Simulation summary

Compound, Space group, Functional, Result
Fr2NbTe3O12, R-3m, DFT (r2SCAN), density of states at the Fermi level with spin-orbit coupling 0.18 per eV per atom
Mg3RhPt2, P-3m1, DFT (r2SCAN), density of states at the Fermi level with spin-orbit coupling 0.19 per eV per atom; cohesion energy calculated with SO coupling 4.22 eV/atom
Y2Ni4GeSb3, P-4m2, DFT (r2SCAN), density of states at the Fermi level with spin-orbit coupling 0.45 per eV per atom
LaPd9Bi2, P4/mmm, DFT (r2SCAN), density of states at the Fermi level with spin-orbit coupling 0.46 per eV per atom
Ti2Co2IrPtZn2, P-4m2, DFT (r2SCAN), density of states at the Fermi level with spin-orbit coupling 0.32 per eV per atom; cohesion energy calculated with SO coupling 4.72 eV/atom
Y3Ir2Zn, P4/mmm, DFT (r2SCAN), density of states at the Fermi level with spin-orbit coupling 0.52 per eV per atom; cohesion energy calculated with SO coupling 5.13 eV/atom
Ni12AlSn3, P4/mmm, DFT (r2SCAN), density of states at the Fermi level with spin-orbit coupling 0.50 per eV per atom
HfRh4Zn2In, P4/mmm, DFT (r2SCAN), density of states at the Fermi level with spin-orbit coupling 0.18 per eV per atom